First-principles data

cubic thallous iodide (#225); r2SCAN meta-GGA; unit cell volume 350.6 Å³; number of atoms in the cell 8